First-principles data

crystal & symmetry & theory & unit cell volume [Å³] & number of atoms in the cell \\
\hline
CoMn5 & Amm2 & vdW-DF2 & 134.4 & 12 \\